Simulation summary

formula	symmetry	functional	remark	result
β-iron monoselenide	P4/nmm	r2SCAN0	-	unit-cell volume 93.32 Å³; number of formula units Z 2
trigonal PtPdNi2Si2 (platinum palladium nickel silicide)	P3m1	AM05	doubtful: it relaxed to a cell whose proportions differ from the given one's by over 8%	unit-cell volume (Z = 1) 76.13 Å³
orthorhombic Au2K2Se3S	Amm2	PET-OMat-S (machine-learned potential)	-	unit-cell volume 454.1 Å³; number of formula units Z 2
orthorhombic SnCd2SiP4	Ama2	PET-MAD-S 1.6 (machine-learned potential)	-	unit-cell volume 749.5 Å³; number of atoms in the cell 32; volume per atom 23.42 Å³
hexagonal intermetallic YPt	P63/mmc	DFT-HSE06	-	unit-cell volume 93.95 Å³; number of atoms in the cell 4
tetragonal intermetallic RhSn2	I4/mcm	rVV10	-	unit-cell volume (12 atoms) 250.8 Å³
hexagonal intermetallic TiCd2	P6/mmm	DFT-r2SCAN	-	unit-cell volume (3 atoms) 58.96 Å³
hexagonal intermetallic FeCo	P-6m2	SevenNet-l3i5 (machine-learned potential)	-	unit-cell volume (Z = 1) 22.07 Å³
cubic intermetallic In4Bi3	I-43d	DFT-r2SCAN	-	unit-cell volume (28 atoms) 831.9 Å³; volume per atom 29.71 Å³
monoclinic Ag4Rb2Fr2TeSe3	Cm	PET-MAD-S 1.6+D3(BJ) (machine-learned potential)	-	unit-cell volume 773.1 Å³; number of formula units Z 2; volume per atom 32.21 Å³
orthorhombic intermetallic WMo2	Fmmm	DFT-PBEsol	-	unit-cell volume 184.8 Å³; number of atoms in the cell 12
orthorhombic MnRhGe (manganese rhodium germanide)	Pnma	DFT-r2SCAN	-	unit-cell volume (Z = 4) 179.0 Å³
La3Y3Bi3Te2Se	Cm	DFT-PBEsol	-	unit-cell volume (Z = 2) 734.9 Å³
orthorhombic Mn12F23 (manganese fluoride)	Imm2	r2SCAN+U+rVV10	-	unit-cell volume (70 atoms) 927.5 Å³
rhombohedral intermetallic V2WCr6	R-3	DFT-r2SCAN	-	unit-cell volume (hexagonal axes, 27 atoms) 355.6 Å³
tetragonal Ca2Ir2GaSi (calcium iridium gallium silicide)	P4mm	DFT-PBEsol	-	unit-cell volume 119.7 Å³; number of atoms in the cell 6; volume per atom 19.94 Å³
trigonal Zr2BCl2	P-3m1	r2SCAN+rVV10	-	unit-cell volume 96.25 Å³; number of formula units Z 1
tetragonal intermetallic ZrIr2Zn	P4/mmm	DFT (LDA)	-	unit-cell volume 59.54 Å³; number of atoms in the cell 4
cubic elemental ruthenium (Ru)	Pm-3n	r2SCAN+rVV10	-	unit-cell volume 110.4 Å³; number of atoms in the cell 8
rhombohedral trizirconium tetranitride (Zr3N4)	R3m	DFT-PBEsol	-	unit-cell volume (hexagonal axes, Z = 3) 268.8 Å³
orthorhombic SrCu2O3 (strontium copper oxide)	Cmmm	DFT-r2SCAN	-	unit-cell volume 158.3 Å³; number of atoms in the cell 12
cubic gallium mononitride	-	DFT-PBEsol	-	unit-cell volume 90.90 Å³; number of atoms in the cell 8
monoclinic AlCsSbBr7	Cm	DFT-r2SCAN	-	unit-cell volume 767.0 Å³; number of atoms in the cell 20
monoclinic Tl3InCr2Se6 (thallium indium chromium selenide)	C2/m	r2SCAN+rVV10	-	unit-cell volume (Z = 2) 583.2 Å³